DFT results

r2SCAN run on Ti2Fe2Rh2GaAl in P-4m2, No. 115 finished: shear modulus of elasticity = 129 GPa, modulus of elasticity = 321 GPa, Poisson ratio (ν) = 0.25, ρ = 8.14 g/cm³, bulk modulus −V(∂P/∂V) = 214 GPa, universal elastic anisotropy (A_U) = 0.00
r2SCAN+rVV10 run on MgSc2HfTe6 in I4_1/amd, No. 141 finished: shear modulus of elasticity = 16 GPa, modulus of elasticity = 42 GPa
r2SCAN+rVV10 run on MgHgCd2Te4 in I-42m, No. 121 finished: shear modulus of elasticity = 13 GPa, modulus of elasticity = 36 GPa
r2SCAN run on LaSc4Cu5 in P4/mmm, No. 123 finished: shear modulus of elasticity = 38.8 GPa, modulus of elasticity = 101 GPa, Poisson ratio (ν) = 0.30, ρ = 5.83 g/cm³, bulk modulus −V(∂P/∂V) = 85.9 GPa, universal elastic anisotropy (A_U) = 0.18
r2SCAN+U run on Ba4MnSn3O12 in Im-3m finished: shear modulus of elasticity = 106 GPa, modulus of elasticity = 261 GPa, Poisson ratio (ν) = 0.23, ρ = 7.06 g/cm³, bulk modulus −V(∂P/∂V) = 160 GPa, universal elastic anisotropy (A_U) = 0.01
r2SCAN+rVV10 run on KSnSb in R-3m, No. 166 finished: shear modulus of elasticity = 16 GPa, modulus of elasticity = 40 GPa
r2SCAN+rVV10 run on C18H8N4Se2Te2 in P-1, No. 2 finished: shear modulus of elasticity = 7.1 GPa, modulus of elasticity = 18.5 GPa, Poisson ratio (ν) = 0.31, ρ = 2.60 g/cm³, bulk modulus −V(∂P/∂V) = 14.8 GPa, universal elastic anisotropy (A_U) = 2.0
r2SCAN run on Hf3InN in Cmcm, No. 63 finished: shear modulus of elasticity = 85 GPa, modulus of elasticity = 213 GPa
r2SCAN run on Co4Pd6Pt4Be in I4/mmm, No. 139 finished: shear modulus of elasticity = 73 GPa, modulus of elasticity = 195 GPa
r2SCAN run on LiCa2RhH5 in P4/mmm, No. 123 finished: shear modulus of elasticity = 44 GPa, modulus of elasticity = 107 GPa
r2SCAN+rVV10 run on In2SiS3 in P-1, No. 2 finished: shear modulus of elasticity = 8.8 GPa, modulus of elasticity = 22.7 GPa, Poisson ratio (ν) = 0.30, ρ = 3.91 g/cm³, bulk modulus −V(∂P/∂V) = 18.0 GPa, universal elastic anisotropy (A_U) = 3.5
r2SCAN run on SrMg2Pt in Cmcm, No. 63 finished: shear modulus of elasticity = 22.4 GPa, modulus of elasticity = 57.3 GPa, Poisson ratio (ν) = 0.28, ρ = 5.52 g/cm³, bulk modulus −V(∂P/∂V) = 42.7 GPa, universal elastic anisotropy (A_U) = 0.25
r2SCAN run on Pt2MnSi in Cmcm, No. 63 finished: shear modulus of elasticity = 65.1 GPa, modulus of elasticity = 175 GPa, Poisson ratio (ν) = 0.34, ρ = 13.2 g/cm³, bulk modulus −V(∂P/∂V) = 180 GPa, universal elastic anisotropy (A_U) = 0.95
r2SCAN+rVV10 run on Ba3SrLa2Te6 in C2/m, No. 12 finished: shear modulus of elasticity = 22.9 GPa, modulus of elasticity = 58.0 GPa, Poisson ratio (ν) = 0.27, ρ = 5.58 g/cm³, bulk modulus −V(∂P/∂V) = 41.6 GPa, universal elastic anisotropy (A_U) = 2.3
r2SCAN run on Sr3Pd7Cu2 in R-3m, No. 166 finished: shear modulus of elasticity = 37.9 GPa, modulus of elasticity = 101 GPa, Poisson ratio (ν) = 0.33, ρ = 8.35 g/cm³, bulk modulus −V(∂P/∂V) = 99.9 GPa, universal elastic anisotropy (A_U) = 0.35
r2SCAN run on AuNbS3 in Cmcm, No. 63 finished: shear modulus of elasticity = 44.7 GPa, modulus of elasticity = 116 GPa, Poisson ratio (ν) = 0.30, ρ = 6.86 g/cm³, bulk modulus −V(∂P/∂V) = 92.6 GPa, universal elastic anisotropy (A_U) = 2.0
r2SCAN+rVV10 run on Cs2Hf2CP2 in I4/mmm, No. 139 finished: shear modulus of elasticity = 35 GPa, modulus of elasticity = 82 GPa
r2SCAN run on Pb2EuAl3O8 in Pn-3m, No. 224 finished: shear modulus of elasticity = 48.9 GPa, modulus of elasticity = 127 GPa, Poisson ratio (ν) = 0.30, ρ = 6.02 g/cm³, bulk modulus −V(∂P/∂V) = 103 GPa, universal elastic anisotropy (A_U) = 0.59
r2SCAN+rVV10 run on C9H10NO9Sm in P-1, No. 2 finished: shear modulus of elasticity = 11.4 GPa, modulus of elasticity = 28.2 GPa, Poisson ratio (ν) = 0.24, ρ = 2.35 g/cm³, bulk modulus −V(∂P/∂V) = 14.8 GPa, universal elastic anisotropy (A_U) = 4.3
r2SCAN+rVV10 run on Rb2SnCl6 in Fm-3m, No. 225 finished: shear modulus of elasticity = 9.9 GPa, modulus of elasticity = 25.2 GPa, Poisson ratio (ν) = 0.27, ρ = 3.32 g/cm³, bulk modulus −V(∂P/∂V) = 18.2 GPa, universal elastic anisotropy (A_U) = 0.52
r2SCAN+rVV10 run on Cu4GaTe5 in R3m, No. 160 finished: shear modulus of elasticity = 11.4 GPa, modulus of elasticity = 32.3 GPa, Poisson ratio (ν) = 0.41, ρ = 6.28 g/cm³, bulk modulus −V(∂P/∂V) = 61.2 GPa, universal elastic anisotropy (A_U) = 1.9
r2SCAN run on LaYTiO5 in P2_1/m, No. 11 finished: shear modulus of elasticity = 59 GPa, modulus of elasticity = 152 GPa
r2SCAN run on LiY6Mg22 in Fm-3m, No. 225 finished: shear modulus of elasticity = 27 GPa, modulus of elasticity = 67 GPa
r2SCAN run on Ti5Co6Cu in Immm, No. 71 finished: shear modulus of elasticity = 86.7 GPa, modulus of elasticity = 221 GPa, Poisson ratio (ν) = 0.28, ρ = 7.11 g/cm³, bulk modulus −V(∂P/∂V) = 165 GPa, universal elastic anisotropy (A_U) = 0.12